Within r²SCAN with spin–orbit coupling, electrons in AgCd2AlSe4 [I-42m] is found to have a Seebeck coefficient S at T = 900 K and doping concentration 1e+18 cm⁻³ of -388 μV/K, a Seebeck coefficient S at T = 900 K and doping concentration 1e+19 cm⁻³ of -201 μV/K and a Seebeck coefficient S at T = 900 K and doping concentration 1e+20 cm⁻³ of -71 μV/K.